Simulation summary

ordered Mo0.75W0.25Te2 (No. 44), biaxially strained by -0.75% in the (010) plane
functional: MS2
hole conductivity effective mass (directional harmonic mean): 0.642 m_e

Cs3Hg2CdCl9 (No. 164)
functional: r²SCAN+rVV10
5p orbital population per Cs atom (occupied states): 6.0
VBM-referenced center of mass of the occupied Cs 5p partial DOS: -6.51 eV
5d orbital population per Hg atom (occupied states): 10
VBM-referenced center of mass of the occupied Hg 5d partial DOS: -5.64 eV
4d orbital population per Cd atom (occupied states): 10
VBM-referenced center of mass of the occupied Cd 4d partial DOS: -7.30 eV

FeCoSi2 (No. 8)
functional: r²SCAN
electric field gradient Vzz at Fe: -4.18 ×10²¹ V/m²
Fe-site field-gradient asymmetry parameter: 0.11
electric field gradient Vzz at Co: -3.76 ×10²¹ V/m²
Co-site field-gradient asymmetry parameter: 0.81
Co quadrupolar coupling constant CQ (absolute value): 38.2 MHz
highest-frequency Co NQR line: 7.60 MHz

PuNb2O8 (No. 12)
functional: r²SCAN+U
abs(m_spin) on Pu (SOC): 1.56 μB
total spin moment (SOC included): 1.90 μB per formula unit

Co3Ni2Pt3Cu (No. 5)
functional: r²SCAN
largest local moment: 2.14 μB
magnetization: 0.88 T
absolute spin polarisation at the Fermi level: 57 %
energy change from FM to the most stable non-FM ordering: 74 meV per magnetic atom

rhombohedral Lu6MoO12
functional: r²SCAN
remark: doubtful
hole conductivity effective mass (directional harmonic mean): 2.090 m_e

KTlH2F4 (No. 97)
functional: PET-MAD-S 1.6 (machine-learned potential)
lowest zone-center optical phonon frequency (negative if imaginary): 57.77 1/cm

ordered In0.25Ga0.5Al0.25P (No. 12), cell parameters taken from InGa2AlAs4
functional: GGA-PBEsol
remark: without LO-TO splitting
ω_max(Γ): 285 1/cm

ZrNb2Si2C5 (No. 156), P3m1-ordered, unlike-pair fraction 40%
functional: PET-OMat-S (machine-learned potential)
atomic volume: 13.3 Å³/atom

Cu2CdGeTe2Se2 (No. 5)
functional: r²SCAN+rVV10
electric field gradient Vzz at Se: 26.0 ×10²¹ V/m²
Se-site field-gradient asymmetry parameter: 0.29

ScInO3 (No. 148)
functional: r²SCAN
vibrational contribution to the free energy at 50 K: 64 meV per atom
vibrational contribution to the free energy at 100 K: 63 meV per atom
vibrational contribution to the free energy at 200 K: 55 meV per atom
vibrational contribution to the free energy at 298 K: 40 meV per atom
vibrational contribution to the free energy at 600 K: -44 meV per atom
vibrational contribution to the free energy at 1000 K: -211 meV per atom

LaAu3Ga7 (No. 167)
functional: r²SCAN
average partial charge on lanthanum by Bader partitioning: 1.55 e
average partial charge on gold by Bader partitioning: -1.17 e
average partial charge on gallium by Bader partitioning: 0.28 e

bismuth selenide bromide, two-dimensional crystal
functional: r²SCAN
remark: doubtful
electron affinity (EA): 4.55 eV

PaFe3B (No. 221)
functional: r²SCAN
theoretical Eg: 0.00 eV

HfNb2Ge (No. 63)
functional: r²SCAN
nearest-neighbour Nb–Nb distance: 2.72 Å
shortest Nb–Ge distance: 2.75 Å
shortest Hf–Ge distance: 2.77 Å

MoCoIr2 (Cmcm)
functional: r²SCAN
maximum local spin magnetic moment μ_spin within a sphere: 1.60 μB